| Crystal | Space group | Method | Remark | Result |
|---|---|---|---|---|
| C2H6N4S2 | P2_1/c, No. 14 | HSE06+D3 | - | unit-cell volume (28 atoms) 299.4 Å³ |
| La2MnGa3 | P6_3/mmc, No. 194 | DFT-PBE | - | unit-cell volume (Z = 2) 258.7 Å³ |
| PtSnMoS6 | P3m1 | r²SCAN+rVV10 | - | unit-cell volume (Z = 1) 180.2 Å³ |
| CaRh6Ge3Sb | P-6m2, No. 187 | DFT-r2SCAN | - | unit-cell volume (11 atoms) 177.5 Å³; volume per atom 16.14 Å³ |
| HfTa3N6 | P2_1/m, No. 11 | DFT-r2SCAN | - | unit-cell volume (20 atoms) 203.6 Å³ |
| Ru16SiGe | C2/m | DFT-PBEsol | doubtful: it relaxed to a cell whose proportions differ from the given one's by over 8% | unit-cell volume 483.0 Å³; number of formula units Z 2 |
| β-Sb2Te3 | - | PBE+D3(BJ) | - | unit-cell volume 616.8 Å³; number of formula units Z 4 |
| CdGeO3 | R-3c, No. 167 | DFT-r2SCAN | - | unit-cell volume (hexagonal axes) 309.0 Å³; number of atoms in the cell 30; volume per atom 10.30 Å³ |
| FePtPdNi5 | P4/mmm, No. 123 | TM | - | unit-cell volume 94.34 Å³; number of formula units Z 1; volume per atom 11.79 Å³ |
| trigonal Li2ZrF6 | - | DFT-r2SCAN | - | unit-cell volume 98.55 Å³; number of formula units Z 1 |
| Ba2NiZn | R3m, No. 160 | DFT (LDA) | - | unit-cell volume (hexagonal axes) 379.3 Å³; number of formula units Z 3 |
| cubic CsPbF3 | Pm-3m, No. 221 | PET-MAD-S 1.6 (machine-learned potential) | - | unit-cell volume 112.7 Å³; number of atoms in the cell 5 |